| compound | space group | theory | result |
|---|---|---|---|
| Sr2InBi5 | I4/mmm, tetragonal | r²SCAN+rVV10 | worst-axis resistivity scaling figure of merit ρ0 × λ 14.3 ×10⁻¹⁶ Ω m² |
| Zr2TiPd4As4 | Pm, monoclinic | r2SCAN | worst-axis resistivity scaling figure of merit ρ0 × λ 171 ×10⁻¹⁶ Ω m² |
| Rh2SbTe | P-6m2, hexagonal | r2SCAN | worst-axis resistivity scaling figure of merit ρ0 × λ 12.1 ×10⁻¹⁶ Ω m² |
| CaRuGe | P4/nmm, tetragonal | r2SCAN | worst-axis resistivity scaling figure of merit ρ0 × λ 118 ×10⁻¹⁶ Ω m² |
| Ag2Mn3O8 | C2/m, monoclinic | r²SCAN+U | worst-axis resistivity scaling figure of merit ρ0 × λ 126 ×10⁻¹⁶ Ω m²; current spin polarization 100 % |
| ScZrFe | C2/m, monoclinic | r2SCAN | worst-axis resistivity scaling figure of merit ρ0 × λ 42.5 ×10⁻¹⁶ Ω m² |
| Ti3WC4 | R-3m, rhombohedral | r2SCAN | worst-axis resistivity scaling figure of merit ρ0 × λ 16.2 ×10⁻¹⁶ Ω m² |
| ThSiTe | I4/mmm, tetragonal | r²SCAN+rVV10 | worst-axis resistivity scaling figure of merit ρ0 × λ 120 ×10⁻¹⁶ Ω m² |
| AgMnSe2 | P-3m1, trigonal | r2SCAN | worst-axis resistivity scaling figure of merit ρ0 × λ 39.6 ×10⁻¹⁶ Ω m²; current spin polarization 100 % |
| ScZrCS | P6_3mc, hexagonal | r2SCAN | worst-axis resistivity scaling figure of merit ρ0 × λ 127 ×10⁻¹⁶ Ω m² |
| Ti3Mo3Sb2 | R32, rhombohedral | r2SCAN | worst-axis resistivity scaling figure of merit ρ0 × λ 45.8 ×10⁻¹⁶ Ω m² |
| Ca2Pd4AlSn3 | P-4m2 | r2SCAN | worst-axis resistivity scaling figure of merit ρ0 × λ 21.1 ×10⁻¹⁶ Ω m² |
| La2MgIr4P3 | P-4m2, tetragonal | r2SCAN | worst-axis resistivity scaling figure of merit ρ0 × λ 27.6 ×10⁻¹⁶ Ω m² |
| TaRhAu | Imm2 | r2SCAN | worst-axis resistivity scaling figure of merit ρ0 × λ 39.5 ×10⁻¹⁶ Ω m² |
| Ni6SnS2 | I4mm, tetragonal | r2SCAN | worst-axis resistivity scaling figure of merit ρ0 × λ 67.6 ×10⁻¹⁶ Ω m²; current spin polarization 14 % |
| Tl3InCr2Se6 | C2/m | r²SCAN+rVV10 | worst-axis resistivity scaling figure of merit ρ0 × λ 486 ×10⁻¹⁶ Ω m²; current spin polarization 47 % |